Calculated properties

| compound | symmetry | functional | remark | total spin moment [μB/formula unit] |
|---|---|---|---|---|
| Fe2Pt3Al | Cmmm | vdW-DF-C09 | - | 6.50 |
| CoZrGe | P4/nmm, No. 129 | DFT-r2SCAN | - | 0.88 |
| NiCuAuSe | Cmmm | r2SCAN+rVV10 | - | 0.00 |
| OsGaSr₂O₆ | R3̄m, No. 166 | r2SCAN+rVV10 | - | 0.00 |
| HgPtPu | Cmcm, No. 63 | DFT-r2SCAN | - | 0.00 |
| Mn2PtS6 | C2/m | r2SCAN+rVV10 | - | 0.00 |
| NdPt | Cmcm | DFT-HSE06 | other calculations of this phase find no net moment | 3.20 |
| WIrSe₅ | P1, No. 1 | r2SCAN+rVV10 | the magnetic order is undecided | 0.13 |
| CsMnPtF5 | Imma | PBE+U | - | 0.00 |
| Cu₃CaO₄ | Cmmm, No. 65 | r2SCAN+U+rVV10 | - | 0.00 |
| Pd₃Mn₃Fe | Cm, No. 8 | DFT-PBEsol | not the ground state | 14.97 |
| LuLaS₃ | Pnma, No. 62 | r2SCAN+rVV10 | - | 0.00 |